DFT results

At the r²SCAN+rVV10 level, TlCaI3 [Cmcm] shows a nearest neighbours (Ca–I) of 3.09 Å and a nearest neighbours (Tl–I) of 3.43 Å.